{"formula": "CuAu-I ordered InGaAs2", "sg": "P-4m2", "case": "Zn on Ga's site next to a vacancy of As, an ordered alloy", "xc": "HSE06", "remark": "shallow levels aren't counted", "most positive stable charge state [e]": 2, "minimum stable defect charge q [e]": 0}
{"formula": "β-silicon nitride", "sg": "P6₃/m", "case": "Si on the N site paired with a N-site vacancy", "xc": "HSE06", "remark": "shallow levels aren't counted", "most positive stable charge state [e]": 3, "minimum stable defect charge q [e]": -3}